GGA-PBEsol run on tetragonal Sr2AuAg [P4/mmm] finished: heat of formation = -0.5 eV atom⁻¹
r2SCAN+U run on Na2LiTiCl6 [P1] finished: heat of formation = -2.0 eV atom⁻¹
r²SCAN run on orthorhombic Ta2ON2 [Cmc21] finished: heat of formation = -1.8 eV atom⁻¹
GGA-PBEsol run on tetragonal HfZrSiGeSe8 [I-4], 1/1 superlattice finished: heat of formation = -0.7 eV atom⁻¹
AM05 run on trigonal TaTi4CN4 [P3m1] (remark: doubtful: it includes the strain energy of another functional's geometry) finished: heat of formation = -1.2 eV atom⁻¹
r²SCAN run on tetragonal Sr2CuNiCoFeN4 [P4mm] finished: heat of formation = -0.4 eV atom⁻¹
r²SCAN run on monoclinic Rb2Zn3(P2O7)2 [P21] finished: heat of formation = -2.3 eV atom⁻¹
r²SCAN run on orthorhombic BaRhP [Cmce] finished: heat of formation = -1.1 eV atom⁻¹
SG4 run on tetragonal TaPt8 [I4/mmm] (remark: doubtful: it includes the strain energy of another functional's geometry) finished: heat of formation = -0.4 eV atom⁻¹
rev-vdW-DF2 run on orthorhombic Pt3In [Cmmm] finished: heat of formation = -0.3 eV atom⁻¹
r²SCAN run on monoclinic La4Rh4Ge3 [C2/c] finished: heat of formation = -1.0 eV atom⁻¹
r²SCAN run on monoclinic SrCaVMoO6 [P21] finished: heat of formation = -2.8 eV atom⁻¹
r2SCAN+U run on monoclinic Ti16O31 [Cm] finished: heat of formation = -3.2 eV atom⁻¹
GGA-PBEsol run on tetragonal Pd5Be4P [P4/mmm] finished: heat of formation = -0.6 eV atom⁻¹
HSE run on monoclinic Cd2Sn2PSb3 [C2] finished: heat of formation = -0.1 eV atom⁻¹
revTPSS run on InScGe2O7 [C2] (remark: doubtful: it includes the strain energy of another functional's geometry) finished: heat of formation = -2.1 eV atom⁻¹
r²SCAN run on orthorhombic LiMn2Pd3 [Pmmm] finished: heat of formation = -0.5 eV atom⁻¹
r²SCAN run on hexagonal Ti2Ge [P-62m] finished: heat of formation = -0.7 eV atom⁻¹
r²SCAN run on hexagonal CrSn2 [P6222] (remark: not the ground state) finished: heat of formation = 0.3 eV atom⁻¹
r²SCAN run on rhombohedral BaGa2TiO6 [R-3m] finished: heat of formation = -2.7 eV atom⁻¹
rSCAN run on LuScCu2O2Te2 [P4mm] (remark: doubtful: it includes the strain energy of another functional's geometry) finished: heat of formation = -1.9 eV atom⁻¹
r²SCAN run on orthorhombic Ni2Cu3Ga8 [Cmmm] finished: heat of formation = -0.2 eV atom⁻¹
optB88-vdW run on orthorhombic Mg5TeSe4 [Immm] (remark: doubtful: it includes the strain energy of another functional's geometry) finished: heat of formation = -1.2 eV atom⁻¹
LDA run on monoclinic BaBeSnO4 [Cm] finished: heat of formation = -2.6 eV atom⁻¹